Computed values

Crystal & Space group & Theory & Result \\
\hline
zinc selenide & P6$_2$22 & r²SCAN's bands fitted to HSE06's (with spin-orbit coupling) & band gap of the bands used, in HSE06 with spin-orbit coupling 1.84 eV \\
Rb$_2$Na$_2$ZrTe$_4$ & C222 & r²SCAN+rVV10 & field gradient Vzz (Rb) 2.29 ×10²¹ V/m²; field gradient's asymmetry (Rb) 0.71; quadrupole coupling size (Rb) 7.38 MHz; highest NQR line (Rb) 3.98 MHz; field gradient Vzz (Zr) -2.19 ×10²¹ V/m²; field gradient's asymmetry (Zr) 0.17 \\